Computed values

According to DFT-r2SCAN, Ba2Ag(PO4)2 (C2/m) has a magnetic ordering temperature in the mean-field approximation of 161 K, a Curie–Weiss temperature of -165 K, an energy span of the magnon dispersion of 84 meV and a maximum spin-wave velocity of 67 km s⁻¹. According to DFT-PBEsol, a (11-20) film of SrAl2H2 (about 14 Å thick, with F for the outermost H) has a thickness between the outermost atoms of 11.48 Å and a dNN between a substituted site and the rest of the film of 1.820 Å. According to DFT-r2SCAN, PrTi2Al20 (Fd-3m) has a stiffness coefficient c11 of 165 GPa, a stiffness coefficient c12 of 57.7 GPa and a stiffness coefficient c44 of 71.9 GPa. According to DFT-r2SCAN, RhIrAl2 (Fm-3m) has a stiffness coefficient c11 of 354 GPa, a stiffness coefficient c12 of 173 GPa and a stiffness coefficient c44 of 132 GPa. According to HSE06+D3(BJ), PtS2 (P6_3mc) ((0001) plane strained biaxially by +1.6%) has a calculated min. direct gap of 1.815 eV. According to DFT-HSE06, GaGeSb (P-3m1) has a D(E) averaged from about 0.2 eV below to about 0.2 eV above EF of 0.045 states/eV per atom, a modulus of rigidity (Hill average) of 36.95 GPa, a Hill-averaged Young's modulus of 90.85 GPa, an elastic tensor component C11 of 106.7 GPa, an elastic tensor component C12 of 31.43 GPa and an elastic tensor component C13 of 26.09 GPa. At the DFT-r2SCAN level, Na2SrV4O12 (P4/nbm) shows a 298 K rms displacement ⟨u_c²⟩^(1/2) of oxygen atoms of 0.117 Å and a r.m.s. amplitude of thermal vibration of O transverse to the c-axis at T = 298 K of 0.115 Å. According to r2SCAN with HSE06's shift, amorphous As28Ge18Se54 (remark: a learned potential made the glass; this method failed a lab check: Tauc gap, between like materials) has a calculated Tauc band gap of 1.498 eV. At the r2SCAN+rVV10 level, Mg2Al2Se4S (P-3m1) shows a ratio of bulk to shear moduli (K/G) of 1.81, a longitudinal acoustic velocity of 4.38 km s⁻¹, a vt of 2.47 km s⁻¹, a mean sound speed of 2.75 km s⁻¹, a TD of 290 K and a minimum lattice thermal conductivity κ_min of 0.65 W/mK. At the DFT-r2SCAN level, amorphous SiO2/HfO2 with a dipole layer of Zr oxide (remark: a learned potential made the glass) shows a threshold voltage shift ΔVth of -0.075 V, an extra thickness of 2.63 Å and an excess energy per cation over the crystalline oxide of 0.368 eV. According to r2SCAN-L, Pt2Al3 (P-3m1) has a cell length a of 4.214 Å and a cell parameter along the c axis of 5.226 Å. Experimentally, it has a = 4.209 Å (hexagonal). At the DFT-r2SCAN level, Ag3AuZn (C2/m) shows a bare intraband plasma frequency ħω_p of 7.49 eV, a lowest bare plasma energy over all polarisations of 7.06 eV, a Q_LSP (−ε′/ε″) at 633 nm of 4.4, a solar absorptance at zero transmittance of 14 %, a luminous transmittance of a 10 nm thick film of 48 % and a spectral width of the indefinite-permittivity range of 0.00 eV. According to r2SCAN+U, Mg6NiFeO8 (P4/mmm) has an enthalpy of formation of -2.62 eV per atom. At the DFT-r2SCAN level, BaGeF6 (R-3) shows a CBM effective mass of 0.63 m_e. At the r2SCAN+rVV10 level, Y6CoBr10 (P-1) shows a separation of the two highest valence bands in the VBM spin channel of 0.04 eV. At the DFT-r2SCAN level, Eu2SiO4(CO3) (P-1) shows an electron effective mass mn* (density of states) of 11 m_e, a conduction band effective density of states Nc at room temperature of 9e+20 per cm³, an energy offset of the next same-spin conduction band of 0.07 eV, a ΔE from CBM to opposite-spin CBM of 3.92 eV, a valence-band hole effective mass of 5.7 m_e and a hole DOS effective mass of 3.5 m_e. According to r2SCAN with spin–orbit coupling, n-type conduction in InAsSe3 (Cmc2_1) (remark: The undoped crystal's own electrons and holes change the coefficient by 10 μV/K or more up to 10¹⁸ per cm³ at 900 K, and the second set's often at heavier doping and lower temperature too. Those values hang on the gap, and on giving electrons and holes the same relaxation time. r2SCAN usually makes a gap too narrow. HSE06 gives these bands a gap of 1.12 eV) has a maximum power factor per unit relaxation time (PF/τ) at room temperature of 12 ×10¹⁰ W/(m K² s), a maximum power factor per unit relaxation time (PF/τ) at 600 K of 38 ×10¹⁰ W/(m K² s) and a maximum power factor per unit relaxation time (PF/τ) at 900 K of 65 ×10¹⁰ W/(m K² s). At the r2SCAN+rVV10 level, Ba2SrUO6 (P2_1/c) shows a rigidity modulus of 41 GPa and an elastic modulus (E) of 109 GPa. According to DFT-r2SCAN, SrWO2N (P1) has a partial DOS of Sr 4d states at EF per eV and Sr atom of 0.028, a partial DOS of W 5d states at EF per eV and W atom of 0.55, a partial DOS of O 2p states at EF per eV and O atom of 0.054 and a partial DOS of N 2p states at EF per eV and N atom of 0.055. According to DFT-r2SCAN, LaNi2Sb2 (C2/m) has an ε1 at 633 nm of 0.38 and an ε2 at 633 nm of 15. At the DFT-r2SCAN level, BaCN2 (Pnma) shows a minimum C–N interatomic distance of 1.23 Å and a minimum Ba–N interatomic distance of 2.79 Å. According to DFT-r2SCAN, SrRhPdAl5 (Imm2) has an ε1 at 633 nm of -7.3 and an ε2 at 633 nm of 12. According to DFT-r2SCAN, a neutral missing As atom (v_As) (next to 3 Cu) in Sr2AgCuAs2 (P-6m2) (simulation box of 24 atoms) (remark: doubtful: the moment doesn't fit the electron count, so bands are partly filled on this k-mesh) has a calculated E_gap (HOMO-LUMO) of 0.000 eV. According to DFT-HSE06, ordered Ba0.5Sr0.5F (R-3m) ((0001) plane strained biaxially by -1.5%) has a volume per atom of 28.1 Å3/atom.